Computed values

- La$_{2}$Pd$_{2}$Au (Cmmm): r²SCAN imaginary part of the interband dielectric function at 0.5 eV 52, imaginary part of the interband dielectric function at 0.75 eV 32, imaginary part of the interband dielectric function at 1 eV 23, imaginary part of the interband dielectric function at 1.25 eV 20, imaginary part of the interband dielectric function at 1.5 eV 14, imaginary part of the interband dielectric function at 2 eV 11
- PrVGe$_{3}$ (10$\bar{1}$0) surface (P6$_{3}$/mmc), Ge termination above Pr: r²SCAN surface energy 1.15 J/m^2
- VBO4 (P-1): r²SCAN valence-band separation E$_{v1}$ − E$_{v2}$ 0.04 eV
- BaAl$_{2}$Te$_{4}$ (Cccm): r2SCAN+SOC undoped Seebeck coefficient α at 900 K (scattering rate ∝ DOS) -953 μV/K
- KCdSb (P4/nmm), interstitial H, in the growth that favours it most: r2SCAN+rVV10 with HSE06 band edges defect formation energy ΔH$_{D}$,q (q = +1, E$_{F}$ = E$_{V}$) 1.40 eV, defect formation energy ΔH$_{D}$,q (q = 0, E$_{F}$ = E$_{V}$) 1.76 eV, defect formation energy ΔH$_{D}$,q (q = -1, E$_{F}$ = E$_{V}$) 2.21 eV
- NiO (100) surface (Fm$\bar{3}$m): r2SCAN+U VBM depth below vacuum 5.23 eV [observed: NiO (Fm-3m): surface ionisation energy 5.4 eV]
- non-crystalline Hf$_{30.3}$Nb$_{2.6}$O$_{67.1}$: r2SCAN+rVV10 (remark: a learned potential made the glass) ε$_{∞}$ 4.54, static relative permittivity 20.3
- TiV$_{2}$O$_{7}$ (100) surface (Pa$\bar{3}$): r²SCAN VBM depth below vacuum 8.82 eV
- double perovskite Ba$_{2}$InSbO$_{6}$, La substitutional on Ba (La$_{Ba}$): HSE06 (+/0) charge transition level above the VBM 2.62 eV, (+/0) charge transition level below the CBM 0.00 eV
- Pt: revTPSS longitudinal acoustic velocity (v$_{L}$) 4.18 km/s, shear sound velocity 1.73 km/s, θ$_{D}$ 236 K [observed: longitudinal speed of sound 3.96 km/s (polycrystal, 293 K), transverse speed of sound 1730 m/s (293 K), Debye temperature 229 K]
- chalcopyrite AgAlSe$_{2}$: full matrix elements in PBEsol, on HSE06's bands full-matrix-element electron mobility 600 cm²/(V s)
- La$_{2}$MnNiSi$_{4}$ (Amm2): r²SCAN ρλ along the worst axis 53.6 ×10⁻¹⁶ Ω m²
- calcite-type CoCO$_{3}$, at 600 K: r2SCAN+U frequency at 50% cumulative lattice thermal conductivity 109 1/cm, frequency at 90% cumulative lattice thermal conductivity 252 1/cm
- Pd$_{3}$PtSi$_{2}$ (Pmc2$_{1}$): r²SCAN optical reflectivity R at 450 nm 50 %, optical reflectivity R at 550 nm 57 %, optical reflectivity R at 633 nm 54 %, optical reflectivity R at 650 nm 54 %
- AgAlGe$_{2}$O$_{6}$ (C2/c), Mn substitutional on Al (Mn$_{Al}$): r2SCAN with HSE06 band edges (remark: further charges may be stable) no-phonon line energy for hole trapping by the defect in charge state -1 1.97 eV
- CaLaPdZn (Amm2): r²SCAN cell volume per atom 25.7 Å³/atom